Computed values

According to rev-vdW-DF2, Ga₂ScNiS₅ (#156) has an enthalpy of formation of -0.99 eV/atom.

At the r2SCAN level, Ru₂Sc₂Y₃ (#12) shows an enthalpy of formation of -0.30 eV/atom.

According to r2SCAN, Rh₂KP₂ (#139) has an enthalpy of formation of -0.85 eV/atom.

According to r2SCAN, Li₃ClF₂ (#71) has an enthalpy of formation of -2.78 eV/atom.

According to r2SCAN+rVV10, C₄H₅N₃S (#2) has an enthalpy of formation of -0.01 eV/atom.

According to r2SCAN, Rh₆V₃Zr (#11) has an enthalpy of formation of -0.52 eV/atom.

According to r2SCAN, Zr2Sb (C2/m) has an enthalpy of formation of -0.73 eV/atom.

At the AM05 level, BaBF₅ (#31) (remark: doubtful: it includes the strain energy of another functional's geometry) shows an enthalpy of formation of -3.30 eV/atom.

At the r2SCAN level, Cu₂Pd₉Co (#123) shows an enthalpy of formation of -0.04 eV/atom.

According to r2SCAN, PtSnS₃Se (#12) has an enthalpy of formation of -0.50 eV/atom.

According to r2SCAN, Zn₂CaTeO₆ (#146) has an enthalpy of formation of -1.83 eV/atom.

At the r2SCAN level, GaCoCu₂ (#123) shows an enthalpy of formation of -0.05 eV/atom.

At the rev-vdW-DF2 level, zircon-type VLuO₄ (#141) shows an enthalpy of formation of -3.14 eV/atom.

According to PET-OMat-S (machine-learned potential), PtPd2Cu9 (P4/mmm) has an enthalpy of formation of -0.12 eV/atom.

According to rVV10, L12 Rh₃Nb has an enthalpy of formation of -0.52 eV/atom.

At the r2SCAN level, MoV₂Ge₆ (#21) shows an enthalpy of formation of -0.11 eV/atom.

According to r2SCAN+rVV10, PdAg₂Cl₅ (#63) has an enthalpy of formation of -0.66 eV/atom.

At the r2SCAN level, CuSbS (#31) shows an enthalpy of formation of -0.14 eV/atom.

At the r2SCAN level, Ga₅IrTi (#123) shows an enthalpy of formation of -0.41 eV/atom.

At the r2SCAN+rVV10 level, C₁₂H₁₄N₂O₂S₄ (#14) shows an enthalpy of formation of -0.16 eV/atom.

According to BEEF-vdW, Ru₃YB₂ (#191) has an enthalpy of formation of -0.46 eV/atom.

According to LDA, AlGaP₂ (#25) (remark: doubtful: it includes the strain energy of another functional's geometry) has an enthalpy of formation of -0.50 eV/atom.

At the r2SCAN level, Cd₃Gd (#194) shows an enthalpy of formation of -0.30 eV/atom.

At the r2SCAN level, Ta₁₈Bi₄O₁₃ (#123) shows an enthalpy of formation of -1.53 eV/atom.